With r2SCAN, we obtain for monoclinic Zn₃Au₉La (C2/m) a mass per unit volume of 14.8 g/cm^3.
With r2SCAN+rVV10, we obtain for cubic antiperovskite Mg₃SbN a mass per unit volume of 4.27 g/cm^3, an energy relative to competing phases of -55 meV atom⁻¹ and a cohesive energy Ec of 3.39 eV per atom.
With r2SCAN+rVV10, we obtain for As₅Te₄₉Se₄₆ glass (remark: a learned potential made the glass) a dens. of 5.13 g/cm^3.
With r2SCAN+rVV10, we obtain for tetragonal GaIn₂Na (P4/mmm) a mass per unit volume of 5.95 g/cm^3, an energy relative to competing phases of 107 meV atom⁻¹, a cohesive energy Ec of 2.44 eV per atom and a total DOS at the Fermi energy of 0.41 per eV per atom.
Calculations on (ZnO)₀.₄₅₄(GeO₂)₀.₃₀₉(WO₃)₀.₂₀₆(In₂O₃)₀.₀₃₁ glass with r2SCAN+rVV10 (remark: a learned potential made the glass) yield a dens. of 5.48 g/cm^3.
With PBEsol, we obtain for cubic tantalum monoxide (Pm3̄m) a mass per unit volume of 13.33 g/cm^3, an energy relative to competing phases of -11 meV atom⁻¹ and a total DOS at the Fermi energy of 0.31 per eV per atom.
With r2SCAN, we obtain for triclinic CuLi₇Te₂O₁₀ (P1̄) a mass per unit volume of 4.50 g/cm^3, an energy relative to competing phases of 50 meV atom⁻¹ and a cohesive energy Ec of 4.12 eV per atom.
Calculations on zinc-blende iron mononitride (no spin) with r2SCAN yield a mass per unit volume of 6.29 g/cm^3, a cohesive energy Ec of 4.75 eV per atom and a total DOS at the Fermi energy of 0.547 per eV per atom.